Calculated properties

## a-Ta2O5-GeO2-TiO2 (molar ratio 35.1:35.1:29.7)
r2SCAN+rVV10 results
remark: a learned potential made the glass
constant-volume specific heat (harmonic approximation, 100 K): 0.155 J/(g K)
constant-volume specific heat (harmonic approximation, 150 K): 0.230 J/(g K)
constant-volume specific heat (harmonic approximation, 200 K): 0.289 J/(g K)
constant-volume specific heat (harmonic approximation, 250 K): 0.335 J/(g K)
constant-volume specific heat (harmonic approximation, 300 K): 0.369 J/(g K)
constant-volume specific heat (harmonic approximation, 400 K): 0.416 J/(g K)

## Cd5ZnS2Te4 (P1), neutral O interstitial, 24-atom cell
DFT-HSE06 results
calculated maximum gap around the Fermi energy: 1.492 eV
calculated occupied-unoccupied gap: 1.492 eV

## Cs2HgI4 (P21/m)
DFT-HSE06 results
ε_inf: 3.49
refraction index: 1.87
optical birefringence: 0.058
below-bandgap Fresnel reflectance: 0.092
electronic dipole polarizability: 35.8 Å³ per formula unit

## C7H10ClN (Pca21)
r2SCAN+rVV10 results
first-neighbor distance r(H–N): 1.04 Å
first-neighbor distance r(C–H): 1.08 Å
smallest carbon–carbon separation d_min: 1.39 Å
first-neighbor distance r(H–Cl): 2.09 Å

## In2Nb5 (C2/m)
DFT-r2SCAN results
separation of the closest pair of atoms: 2.775 Å

## AuPa(PO4)2 (C2/m)
r2SCAN shifted to the HSE06 gap + SOC results
long-wavelength index of refraction: 1.71
ε_inf: 2.93
index of refraction at 589 nm: 1.76
long-wavelength birefringence: 0.043
589 nm birefringence: 0.069
lowest photon energy with direct absorption coefficient α_dir ≥ 1 μm⁻¹: 2.70 eV

## CuFe8Nb3 (R3m)
DFT-r2SCAN results
formation energy per atom: 0.03 eV/atom

## Pt3MnZr2Si4 (P-4m2)
DFT-r2SCAN results
absolute local spin moment on Mn including SOC: 3.01 Bohr magnetons

## Ti4La3SrO12 (P1)
r2SCAN+U results
Sr-site Vzz: -4.71 ×10²¹ V/m²
EFG asymmetry parameter η at the Sr site: 0.45
Sr NQCC (absolute value): 34.7 MHz
highest nuclear quadrupole resonance frequency of strontium: 5.69 MHz

## MgSr8Ba2(110) surface (C2/m), t_film = 18.2 Å
r2SCAN+SOC results
E_vac − EF: 2.38 eV

## TaCuRb2Se4 (Fddd), at 300 kelvin
r2SCAN+rVV10 results
percentage ratio of third-order to harmonic forces under classical thermal sampling: 21
percent of heat-carrying phonon scattering due to four-phonon processes: 15
percentage of lattice thermal conductivity from wave-like tunnelling: 14

## Ru2AlP (Cmcm)
DFT-r2SCAN results
N(EF): 0.26 per eV per atom

## ordered MgAs0.5P3.5 (P1), -1% biaxial strain parallel to (001)
DFT-HSE06 results
distance from arsenic to the furthest atom in its first coordination sphere: 2.292 Å
strain perpendicular to the (001) plane: 0.576 %

## HfScN (P-6m2)
PET-OMAD-S (machine-learned potential) results
Voigt–Reuss–Hill shear modulus: 68.63 GPa
E_Hill: 173.3 GPa
elastic tensor component C11: 271.8 GPa
elastic tensor component C12: 79.72 GPa
elastic tensor component C13: 47.66 GPa
elastic tensor component C33: 215.7 GPa

## CuMgP4O12 (C2/c)
r2SCAN+U results
E_VBM − E_VBM(opposite spin): 0.26 eV
spin splitting between the conduction band edges: 3.37 eV

## Al9Y2Sr (R-3m)
SevenNet-l3i5 (machine-learned potential) results
lowest Γ-point phonon frequency excluding acoustic modes (imaginary reported as negative): 70.46 cm⁻¹